First-principles data

Formula & Symmetry & Functional & Degree of spin polarization of the current [%] \\
\hline
RuTiSr₃O₇ & #107 & DFT (r2SCAN) & -100 \\
Rh₂Y₅O₁₂ & #12 & DFT (r2SCAN) & -100 \\